DFT results

Compound	Symmetry	Functional	Result
Li2PbO2	C2/c	r2SCAN	volume of the unit cell 240.0 Å³; number of atoms in the cell 20
Hg4SSe2Te	Pmm2	PBEsol+U	volume of the unit cell (8 atoms) 234.9 Å³
Ga3Al3As4Sb2	P3m1	HSE06	volume of the unit cell 299.5 Å³; number of formula units Z 1; volume per atom 24.96 Å³
fergusonite YTaO4	C2/c	r2SCAN	volume of the unit cell 294.3 Å³; number of formula units Z 4; volume per atom 12.26 Å³
HgZnGeS4	I-4	PBEsol	volume of the unit cell 315.8 Å³; number of formula units Z 2
TiCoSi	P-62m	RPBE	volume of the unit cell (9 atoms) 119.8 Å³; volume per atom 13.31 Å³
K4(Se2)(SeH)2	C2/m	r²SCAN+rVV10	volume of the unit cell 559.2 Å³; number of atoms in the cell 20; volume per atom 27.96 Å³
Cs6CuZnCl10	I-42m	PET-OMat-S (machine-learned potential)	volume of the unit cell 1313 Å³; number of formula units Z 2
BaSnSb2O8	P-3m1	PBEsol+D3(BJ)	volume of the unit cell (Z = 1) 207.6 Å³
Rh8Zn3Si5	Pm	r2SCAN	volume of the unit cell (Z = 1) 221.9 Å³
2H-WS2	P63/mmc	optB88-vdW	volume of the unit cell (6 atoms) 109.9 Å³
Zn4MnSe4Te	I-4	HSE06	volume of the unit cell (Z = 2) 496.7 Å³
Ni15Zn4Al	P4/mmm	r2SCAN	volume of the unit cell 220.2 Å³; number of atoms in the cell 20; volume per atom 11.01 Å³
La2ZnCd2Ga2	Cm	r2SCAN	volume of the unit cell (14 atoms) 330.7 Å³; volume per atom 23.62 Å³
WMo3O12	Pm	rev-vdW-DF2	volume of the unit cell 204.0 Å³; number of formula units Z 1
Pt8SbP2	C2/m	PET-OMat-S (machine-learned potential)	volume of the unit cell (Z = 2) 361.5 Å³